Calculated properties

Within mBEEF, tetragonal Ti2NbVPt12 in I4/mmm (remark: doubtful: the cell isn't fully relaxed; another spin order may be lower) is found to have a M_tot of 2.34 μB per formula unit.

monoclinic Bi2O3 in Cm was studied in optB86b-vdW, where its net magnetic moment equals 0.00 μB/formula unit.

orthorhombic CeNiSn in Pnma was studied in DFT (PBE), where its magnetic moment equals 0.00 μB/formula unit.

rhombohedral Sn2TaNb(PO4)6 in R3 was studied in r2SCANh, where its total spin moment per formula unit equals 0.00 μB.

Within DFT (PBE), Sc2Pd in P-62m is found to have a net moment of 0.00 μB/formula unit.

tetragonal Li2TcF6 in P42/mnm was studied in r2SCAN meta-GGA (remark: the magnetic order is undecided), where its net magnetic moment equals 0.00 μB per formula unit.

Within r2SCAN meta-GGA, cubic MnAg7 in Fm-3m is found to have a magnetic moment of 0.00 μB per formula unit.

Within HSE06 hybrid DFT, tetragonal Ru3ZnSi4 in P-4n2 is found to have a net magnetic moment of 0.00 μB/formula unit.

Within r2SCAN meta-GGA, monoclinic HfTi2Fe4As4 in Pm is found to have a magnetic moment of 0.00 μB per formula unit.

tetragonal PaBO4 in I41/amd was studied in r2SCAN meta-GGA, where its net moment equals 0.00 μB/formula unit.

Within r2SCAN meta-GGA, monoclinic Sr3MoN4 in C2/c is found to have a net moment per formula unit of 0.00 μB.

Within r2SCANh, TlCuZn12S14 in P1 is found to have a magnetic moment per formula unit of 0.00 μB.

trigonal W2MnTe4Se2 in P3m1 was studied in rVV10 (remark: not the ground state), where its magnetic moment per formula unit equals 2.71 μB.

Within r2SCAN meta-GGA, triclinic HgGaF6 in P-1 is found to have a net magnetisation per formula unit of 1.00 μ_B.

Within r2SCAN meta-GGA, triclinic Pd4Cu5Ge in P-1 is found to have a net magnetisation per formula unit of 0.00 μ_B.

rhombohedral Tl2GeTe2 in R-3m was studied in r2SCAN+rVV10, where its net magnetic moment equals 0.00 μB/formula unit.

Rb2Zr(BO3)2 in R-3m was studied in r2SCAN+rVV10, where its net magnetic moment equals 0.00 μB per formula unit.

rhombohedral YMg3Hf12C4N12 in R-3m was studied in r2SCAN meta-GGA, where its total spin moment per formula unit equals 0.00 μB.

Within HSE06 hybrid DFT, TbNiC2 in Amm2 (remark: other calculations of this phase find no net moment) is found to have a total magnetic moment per formula unit of 6.14 μB.

Within r2SCAN+U, orthorhombic Ce4AmO9 in Imm2 is found to have a net magnetic moment of 7.0 μB/formula unit.

Within r2SCAN+rVV10, LaAgCdSb2 in P3m1 is found to have a magnetic moment of 0.00 μB/formula unit.

Within HSE06 hybrid DFT, CsClF4 in I4/mcm is found to have a magnetic moment per formula unit of 0.00 μB.

Within r2SCAN meta-GGA, KGeTaO5 in Pnna is found to have a net moment of 0.00 μB/formula unit.

Within r2SCAN meta-GGA, orthorhombic Tl2Au4S3 in Pmmn is found to have a total spin moment of 0.00 μB/formula unit.